DFT results

TaNb6Ge (No. 166); r²SCAN; ρλ product along the least favorable axis 12.7 ×10⁻¹⁶ Ω m²
Tl2MnF4 (No. 139); N12; mean atomic volume 17.3 Å3/atom
ZrNiGe half-Heusler; r²SCAN (remark: without LO-TO splitting); highest Γ-point phonon frequency 249 1/cm
C34H54S2 (No. 2); r2SCAN+D3(BJ) (remark: doubtful: the cell isn't fully relaxed); effective mass of electrons 4.25 m_0
Ag2VF7 (No. 15); r²SCAN; electron DOS effective mass 28 m_0; N_C (300 K) 3.7e+21 cm⁻³; CB1–CB2 separation 0.00 eV; hole effective mass m_p* 4.1 m_0; m_h* (DOS) 5.0 m_0; effective valence band density of states (300 K) 2.8e+20 cm⁻³
Sr2MgPd2Zn (No. 72); r²SCAN; rigidity modulus 18.8 GPa; elastic modulus 48.8 GPa; Poisson ratio 0.30; mass per unit volume 5.40 g/cc; hydrostatic bulk modulus 40.3 GPa; A^U 1.2
ZnIr2Se4 (No. 227); r2SCAN with spin–orbit coupling; r2SCAN gap with SOC 0.90 eV
Na3Ni2PdO6 (No. 12); HSE06; magnitude of the largest Ni magnetic moment within atomic spheres 1.45 Bohr magnetons
CdSbP (No. 5), (13-1) surface; r2SCAN+rVV10 (remark: perhaps lowered by a distortion); surface energy per unit area 0.63 J/m^2
α-quartz germanium(IV) oxide, hydrogen in an interstitial position complexed with a substitutional nitrogen impurity at the oxygen site; r²SCAN; (+2/+1) double donor level above the valence band -0.92 eV; (+1/0) donor level above the valence band 0.62 eV
P4/mmm NbRu(111) on R-3m SrCN2(01-12); r2SCAN+rVV10; shortest nearest-neighbour distance across the interface 2.15 Å
Mg5SnBr12 (No. 12); r2SCAN+rVV10; average Bader volume of Mg 6.0 Å³; average Bader volume of Sn 22.2 Å³; average Bader volume of Br 37.2 Å³